{"formula": "Mn4Al11", "sg": "P-1", "case": "(001) surface", "xc": "r2SCAN", "remark": "on (001), with the saddle 0.22 eV below the gas", "dissociative adsorption barrier of gas-phase H2 (r2SCAN) [eV]": 0}
{"formula": "AlNbO4", "sg": "I41md", "case": "(110) surface", "xc": "r2SCAN", "remark": "on (110), next to Nb and O", "dissociative adsorption barrier of gas-phase H2 (r2SCAN) [eV]": 0.58, "ΔE‡_diss(H2*, r²SCAN) [eV]": 0.78, "E_TS(H2 dissociation, r²SCAN) [eV]": 0.58, "adsorption energy ΔE_ads of H2 dissociated into neighboring fragments, calculated with r2SCAN [eV]": 0.17}
{"formula": "Zn2FeRu(P2O7)2", "sg": "P-1", "case": "(1-10) surface", "xc": "the study of a molecule's splitting in DFT (r²SCAN, on a path from the gas that only a learned potential relaxed)", "remark": "on (1−10)", "dissociative adsorption barrier of gas-phase H2 (r2SCAN) [eV]": 0}
{"formula": "spinel LiO4Ti2", "case": "(100) surface plane", "xc": "r2SCAN", "remark": "on (100), next to O and Ti", "dissociative adsorption barrier of gas-phase H2 (r2SCAN) [eV]": 0.64, "ΔE‡_diss(H2*, r²SCAN) [eV]": 0.77, "E_TS(H2 dissociation, r²SCAN) [eV]": 0.64, "adsorption energy ΔE_ads of H2 dissociated into neighboring fragments, calculated with r2SCAN [eV]": 0.36}